Simulation summary

* Ca2AsBr (R-3m), neutral Br-site vacancy, Br-rich: r²SCAN formation energy 4.29 eV